DFT results

crystal  space group  system  method  remark  result
rhombohedral CaLaS2  R-3m, no. 166  -  DFT-PBEsol  -  bulk modulus 73 GPa
orthorhombic YPd2Au3  Imm2, no. 44  -  DFT-r2SCAN  -  interband ε2 (3 eV) 11; interband ε2 (5 eV) 7.5
trigonal Fe7Al2 (10-10)  P-3m1, no. 164  half a layer of Fe termination above Fe2Al  DFT-r2SCAN  -  surface energy 2.49 J/m²
hexagonal ScNi3Ge2  P63/mmc, no. 194  -  DFT-r2SCAN  -  net moment 0.00 μB per atom
tetragonal Mg4TeSe2S  P-4m2, no. 115  -  r²SCAN and r²SCAN+rVV10  -  refractive indices for light polarised (across c) 2.093; refractive indices for light polarised (along c) 2.094
a-Co0.71Ti0.15B0.14  -  -  DFT-r2SCAN  a learned potential made the glass; this method failed its lab check  vibrational thermal conductivity at 300 K 0.91 W/(m K)
triclinic LaMnN3  P-1, no. 2  -  DFT-r2SCAN  -  electrons per atom (filled shells, La 5d) 1.5; band centre from the valence band top (filled shells, La 5d) -3.30 eV; electrons per atom (filled shells, La 4f) 0.2; band centre from the valence band top (filled shells, La 4f) -1.99 eV; electrons per atom (filled shells, Mn 3d) 5.4; band centre from the valence band top (filled shells, Mn 3d) -2.50 eV
monoclinic Ge(TeO3)2  P21/c, no. 14  Ge and Te on each other's sites, charge: 0  DFT-r2SCAN  -  energy to exchange two nearby atoms 3.67 eV